Calculated properties

AlB2-type B2Y; PBEsol; bulk resistivity × MFP, basal plane: 10.05 10⁻¹⁶ Ω m²; c-axis resistivity–mean free path product: 14.26 10⁻¹⁶ Ω m²
C2Hf2NTa (P3m1, No. 156); r2SCAN; bulk resistivity × MFP, basal plane: 11.65 10⁻¹⁶ Ω m²; c-axis resistivity–mean free path product: 19.19 10⁻¹⁶ Ω m²; Poisson's ratio from the Hill-averaged bulk and shear moduli: 0.222; aggregate compressional wave velocity V_P: 6.251 km/s; polycrystalline shear wave velocity: 3.735 km/s; elastic-constant Debye temperature T_D: 540.9 K
cubic H2La, biaxial ε_∥ = +1%, (001) plane; r2SCAN; bulk resistivity × MFP, basal plane: 17.72 10⁻¹⁶ Ω m²; c-axis resistivity–mean free path product: 16.97 10⁻¹⁶ Ω m²; ΔE vs. the undeformed cell: 0.904 meV atom⁻¹; mean biaxial stress (tension positive): 0.932 GPa
MoW2 (I4/mmm, No. 139), same cell size and shape as NbW2; PBEsol; bulk resistivity × MFP, basal plane: 7.791 10⁻¹⁶ Ω m²; c-axis resistivity–mean free path product: 7.633 10⁻¹⁶ Ω m²
Ag2B2CY (I4/mmm, No. 139); r2SCAN; bulk resistivity × MFP, basal plane: 14.70 10⁻¹⁶ Ω m²; c-axis resistivity–mean free path product: 16.07 10⁻¹⁶ Ω m²; Poisson's ratio from the Hill-averaged bulk and shear moduli: 0.330; aggregate compressional wave velocity V_P: 5.539 km/s; polycrystalline shear wave velocity: 2.789 km/s; elastic-constant Debye temperature T_D: 388.8 K
bcc Mo, uniaxial strain ∥ [111]: +1%; revPBE; bulk resistivity × MFP, basal plane: 6.244 10⁻¹⁶ Ω m²; c-axis resistivity–mean free path product: 6.187 10⁻¹⁶ Ω m²; ΔE vs. the undeformed cell: 1.437 meV atom⁻¹; uniaxial stress (+ tensile, − compressive): 2.664 GPa
HfZr2CN2 (P-3m1); PBEsol; bulk resistivity × MFP, basal plane: 8.516 10⁻¹⁶ Ω m²; c-axis resistivity–mean free path product: 10.48 10⁻¹⁶ Ω m²; Poisson's ratio from the Hill-averaged bulk and shear moduli: 0.222; aggregate compressional wave velocity V_P: 7.281 km/s; polycrystalline shear wave velocity: 4.350 km/s; elastic-constant Debye temperature T_D: 625.9 K
γ-H2V (Fm-3m, No. 225), biaxial ε_∥ = -0.5%, (001) plane; PBE; bulk resistivity × MFP, basal plane: 7.245 10⁻¹⁶ Ω m²; c-axis resistivity–mean free path product: 7.031 10⁻¹⁶ Ω m²; ΔE vs. the undeformed cell: 0.385 meV atom⁻¹; mean biaxial stress (tension positive): -1.618 GPa
Nb3Ta2 (R-3m, No. 166); r2SCAN; bulk resistivity × MFP, basal plane: 5.606 10⁻¹⁶ Ω m²; c-axis resistivity–mean free path product: 6.067 10⁻¹⁶ Ω m²; Poisson's ratio from the Hill-averaged bulk and shear moduli: 0.374; aggregate compressional wave velocity V_P: 4.647 km/s; polycrystalline shear wave velocity: 2.085 km/s; elastic-constant Debye temperature T_D: 267.1 K [experimental value: Nb0.6Ta0.4 (alloy, Im-3m): Debye temperature 260 K]
fcc Ir, biaxial ε_∥ = -1.5%, (001) plane; PBEsol; bulk resistivity × MFP, basal plane: 3.711 10⁻¹⁶ Ω m²; c-axis resistivity–mean free path product: 3.425 10⁻¹⁶ Ω m²; ΔE vs. the undeformed cell: 14.80 meV atom⁻¹; mean biaxial stress (tension positive): -11.50 GPa
hcp Zn (P6_3/mmc, No. 194), under 20 GPa; r2SCAN; bulk resistivity × MFP, basal plane: 13.66 10⁻¹⁶ Ω m²; c-axis resistivity–mean free path product: 8.378 10⁻¹⁶ Ω m²
AuCu (P4/mmm, No. 123), same cell size and shape as NiCu; PBEsol; bulk resistivity × MFP, basal plane: 8.567 10⁻¹⁶ Ω m²; c-axis resistivity–mean free path product: 6.680 10⁻¹⁶ Ω m²
WC-type CMo; PBEsol; bulk resistivity × MFP, basal plane: 15.11 10⁻¹⁶ Ω m²; c-axis resistivity–mean free path product: 18.43 10⁻¹⁶ Ω m²
α-Ti (P6_3/mmc, No. 194), biaxial ε_∥ = -2.4%, (0001) plane; PBEsol; bulk resistivity × MFP, basal plane: 13.53 10⁻¹⁶ Ω m²; c-axis resistivity–mean free path product: 9.373 10⁻¹⁶ Ω m²; ΔE vs. the undeformed cell: 12.56 meV atom⁻¹; mean biaxial stress (tension positive): -5.044 GPa
GeRuTi (P4/nmm, No. 129); PBEsol; bulk resistivity × MFP, basal plane: 19.20 10⁻¹⁶ Ω m²; c-axis resistivity–mean free path product: 23.90 10⁻¹⁶ Ω m²; Poisson's ratio from the Hill-averaged bulk and shear moduli: 0.348; aggregate compressional wave velocity V_P: 5.220 km/s; polycrystalline shear wave velocity: 2.517 km/s; elastic-constant Debye temperature T_D: 336.2 K
L10 GaTi; PBEsol; bulk resistivity × MFP, basal plane: 8.419 10⁻¹⁶ Ω m²; c-axis resistivity–mean free path product: 12.24 10⁻¹⁶ Ω m²